compound	symmetry	method	result
trigonal GaCu₂ScO₄	P3̄m1, trigonal	SevenNet-l3i5 (machine-learned potential)	unit cell volume 97.46 Å³; number of atoms in the cell 8; volume per atom 12.18 Å³
trigonal Pb₃Cl₄Br₂	P3̄m1, trigonal	SCAN+rVV10	cell volume (Z = 1) 266.7 Å³
SrLaRh2O6	Pmn21	DFT (r2SCAN)	cell volume (20 atoms) 246.4 Å³
trigonal Hf₂TiS₄Se₂	P3̄m1, trigonal	rVV10	unit cell volume 204.3 Å³; number of formula units Z 1; volume per atom 22.70 Å³
monoclinic SnHfSe₄	P2/m, monoclinic	rVV10	cell volume V (Z = 1) 160.3 Å³
trigonal SrSi₂O₂	P3̄m1, trigonal	DFT (r2SCAN)	unit cell volume 85.30 Å³; number of atoms in the cell 5
Cu4Si	I4/m	PET-OMAD-S (machine-learned potential)	unit cell volume (10 atoms) 114.7 Å³; volume per atom 11.47 Å³
tetragonal Ag₂Cs₃I	P4/mmm, tetragonal	MS-PBEl	cell volume V 311.8 Å³; number of formula units Z 1; volume per atom 51.96 Å³